Computed values

PBEsol gives ScIn₃N₄ (Pm3̄m) a volume of the conventional unit cell of 98.20 Å³ and a number of formula units Z of 1.
PBEsol gives ZrMn₃Pd₁₂ (P4/mmm) a unit cell volume of 234.6 Å³, a number of formula units Z of 1 and a volume per atom of 14.66 Å³.
PET-OMat-S (machine-learned potential) predicts that Sc₅PBi₃As (Imm2) has a unit cell volume of 485.1 Å³, a number of atoms in the cell of 20 and a volume per atom of 24.25 Å³.
PET-MAD-S 1.6 (machine-learned potential) predicts that Ba2Ti2Fe2As4O (I4/mmm) has a volume of the conventional unit cell (22 atoms) of 436.7 Å³.
r2SCAN predicts that LaIn₆Sn (Cmmm) has a unit cell volume of 432.6 Å³, a number of atoms in the cell of 16 and a volume per atom of 27.04 Å³.
SevenNet-l3i5 (machine-learned potential) gives K₂Ba₃Sr₃ (R3m) a volume of the conventional unit cell (hexagonal axes) of 1423 Å³ and a number of atoms in the cell of 24.
r2SCAN predicts that FeCoMn₂ (Fm3̄m) (remark: doubtful) has a volume of the conventional unit cell (Z = 4) of 188.5 Å³ and a volume per atom of 11.78 Å³.
r2SCAN predicts that Na₉NS₃ (Pm3̄m) has a unit cell volume (Z = 1) of 260.0 Å³ and a volume per atom of 20.00 Å³.
PBEsol predicts that ZrSnC₂ (P3m1) has a volume of the unit cell of 63.85 Å³ and a number of atoms in the cell of 4.
PET-MAD-S 1.6 (machine-learned potential) predicts that Hf₃ZrC₄ (P6̄m2) has a volume of the unit cell of 101.0 Å³, a number of formula units Z of 1 and a volume per atom of 12.62 Å³.
PBEsol gives TiTa₆ (R3̄) a unit cell volume (hexagonal axes, 21 atoms) of 367.1 Å³.
EAM (force field) predicts that WAu3 (Fm-3m) has a unit cell volume of 278.7 Å³ and a number of formula units Z of 4.
r2SCAN predicts that AlTaO4 (I-4m2) has a cell volume V (12 atoms) of 137.0 Å³.
PBEsol gives VPtTe4 (P2/m) a conventional cell volume (6 atoms) of 149.4 Å³.
r2SCAN+D4 predicts that α-tungsten has a cell volume V (2 atoms) of 31.64 Å³.
r2SCAN gives Hf₃RuCd₂ (P4/mmm) a volume of the conventional unit cell (Z = 1) of 117.7 Å³.
r2SCAN gives EuCoRh4P2 (Immm) a volume of the unit cell of 240.2 Å³ and a number of atoms in the cell of 16.
LDA predicts that NiAs-type chromium monotelluride (P6₃/mmc) has a volume of the conventional unit cell (4 atoms) of 83.35 Å³.
PET-MAD-S 1.6 (machine-learned potential) gives SrAg₂Pb₂ (P4/nmm) a volume of the unit cell (10 atoms) of 277.1 Å³ and a volume per atom of 27.71 Å³.
PET-OMAD-S (machine-learned potential) predicts that LaAu3B (Pm-3m) has a unit-cell volume of 93.23 Å³ and a number of atoms in the cell of 5.
SevenNet-l3i5 (machine-learned potential) gives Ga₂Al₅Sb₇ (R3m) a unit cell volume (hexagonal axes, 42 atoms) of 1265 Å³ and a volume per atom of 30.11 Å³.
PET-MAD-S 1.6 (machine-learned potential) predicts that Cs₂CdHgCl₆ (Fm3̄m) has a unit cell volume (40 atoms) of 1186 Å³ and a volume per atom of 29.65 Å³.
r2SCANh predicts that KCuU₂V₂O₁₂ (P2₁/c) has a cell volume V (Z = 2) of 651.2 Å³.
HSE06 gives YPdP (F4̄3m) a volume of the conventional unit cell of 240.5 Å³, a number of formula units Z of 4 and a volume per atom of 20.04 Å³.